With PBEsol, we obtain for In6Bi3Te2Se (space group C2/m) a unit-cell volume (Z = 2) of 689.6 Å³ and a volume per atom of 28.73 Å³.